DFT results

Q: What does DFT (r2SCAN) give for Mo10K3O30 [C2/m]?
A: The magnetic moment per formula unit is 0.00 μB.